Calculated properties

Task: estimate the DFT-r2SCAN result for Mn₂Fe₂HfZrSi₄ [C222, #21].
Answer: unit cell volume 285.6 Å³ and number of formula units Z 2

Task: estimate the DFT-HSE06 result for HgCu4 [I4/m].
Answer: volume of the unit cell 138.0 Å³ and number of atoms in the cell 10

Task: estimate the DFT-PBE result for Hg₂SeS [P4̄m2, #115].
Answer: unit cell volume 116.3 Å³ and number of atoms in the cell 4

Task: estimate the PET-OMAD-S (machine-learned potential) result for α-cristobalite GeO₂ [P4₁2₁2, #92].
Answer: volume of the conventional unit cell 177.9 Å³ and number of atoms in the cell 12

Q: What does LAK give for SnSiO₄ [F4̄3m, #216]?
A: The unit cell volume is 537.1 Å³ and the number of formula units Z is 4.

Task: estimate the DFT-r2SCAN result for ZrV₂WN₂ [Pmma, #51].
Answer: cell volume (12 atoms) 142.0 Å³

Q: What does r2SCAN+rVV10 give for magnetoplumbite-type SrGa₁₂O₁₉?
A: The conventional cell volume (64 atoms) is 657.9 Å³ and the volume per atom is 10.28 Å³.

Task: estimate the MACE-MPA-0 (machine-learned potential) result for HfZr2TiO8 [R-3m].
Answer: unit cell volume (hexagonal axes) 388.8 Å³ and number of formula units Z 3

Q: What does rigid-ion Morse (force field) give for Sr₂ZrTiO₆ [I4/m, #87]?
A: The unit-cell volume (20 atoms) is 262.0 Å³ and the volume per atom is 13.10 Å³.

Task: estimate the rev-vdW-DF2 result for Pb₃SnO₄ [Pm, #6].
Answer: unit cell volume (Z = 1) 153.5 Å³

Q: What does DFT-PBE give for RbScSe₂ [R3̄m, #166]?
A: The unit cell volume (hexagonal axes) is 336.2 Å³ and the number of atoms in the cell is 12.

Task: estimate the MACE-MPA-0 (machine-learned potential) result for Zn₅S₂SeTe₂ [F222, #22].
Answer: unit cell volume 983.3 Å³ and number of formula units Z 4

Q: What does DFT (LDA) give for PdNi₃Sn₄ [Pm, #6]?
A: The cell volume (8 atoms) is 133.1 Å³ and the volume per atom is 16.63 Å³.

Task: estimate the optPBE-vdW result for BaIn6Si2 [P4/mmm].
Answer: unit cell volume 248.1 Å³ and number of formula units Z 1

Task: estimate the optB88-vdW result for HfZrLiZn [P4mm].
Answer: volume of the unit cell 73.43 Å³ and number of atoms in the cell 4

Task: estimate the DFT-PBE result for TiTaRu₂ [P6̄m2, #187].
Answer: cell volume 62.29 Å³ and number of formula units Z 1

Q: What does DFT-r2SCAN give for CsNaAs₂O₆ [C2, #5]?
A: The volume of the unit cell is 374.8 Å³ and the number of formula units Z is 2.

Task: estimate the PET-OMAD-S (machine-learned potential) result for Pd₅Sn [C2, #5].
Answer: cell volume (12 atoms) 183.1 Å³

Q: What does MACE-MPA-0 (machine-learned potential) give for NbZr₂TiO₈ [P4̄m2, #115]?
A: The unit cell volume (12 atoms) is 134.1 Å³.

Task: estimate the r2SCAN+U result for LiCo7O8 [I4/mmm].
Answer: unit-cell volume 303.0 Å³ and number of atoms in the cell 32

Q: What does DFT (LDA) give for cooperite (PtS)?
A: The volume of the unit cell is 72.10 Å³, the number of atoms in the cell is 4 and the volume per atom is 18.03 Å³.

Task: estimate the DFT-PBEsol result for Cs₂SnBr₂I₂ [I4/mmm, #139].
Answer: volume of the conventional unit cell 626.3 Å³ and number of formula units Z 2

Task: estimate the DFT-HSE06 result for PdZn₃ [I4/mmm, #139].
Answer: unit-cell volume (Z = 2) 114.3 Å³

Q: What does DFT-r2SCAN give for KMnNi₂P₂ [P3̄m1, #164]?
A: The volume of the conventional unit cell (Z = 1) is 100.4 Å³ and the volume per atom is 16.73 Å³.